## Sr2FeTaO6 (space group Fm-3m)
AM05 results
conventional cell volume: 502.2 Å³
number of atoms in the cell: 40

## hexagonal cadmium telluride
DFT (r2SCAN) results
unit cell volume: 141.1 Å³
number of formula units Z: 2
volume per atom: 35.28 Å³

## GaAlIn2Sb4 (space group Cm)
DFT (r2SCAN) results
cell volume (16 atoms): 512.5 Å³

## Ge5Si (space group C2221)
r2SCANh results
conventional cell volume: 486.7 Å³
number of atoms in the cell: 24

## NaMn(CO3)2 (space group P-1)
r2SCAN+U results
cell volume V (Z = 1): 104.3 Å³

## TaIr5Zn2 (space group I4/mmm)
DFT (PBEsol) results
cell volume: 225.3 Å³
number of formula units Z: 2

## Cu3Co3Te2O16 (space group P1)
r2SCAN+U results
cell volume V (Z = 1): 252.7 Å³

## Mg3Cu3As4 (space group P-43m)
DFT-LDA results
unit cell volume (Z = 1): 192.8 Å³

## Nb3SeI6 (space group Cm)
r2SCAN+rVV10 results
cell volume V: 1242 Å³
number of formula units Z: 4

## InGa3S4 (space group P3m1)
PBE+D3(BJ) results
unit-cell volume: 181.7 Å³
number of formula units Z: 1

## HfV2O (space group Cmmm)
LAK results
cell volume (8 atoms): 109.6 Å³

## lithium indium telluride (space group R-3m)
r2SCAN+rVV10 results
cell volume V (hexagonal axes): 322.4 Å³
number of atoms in the cell: 12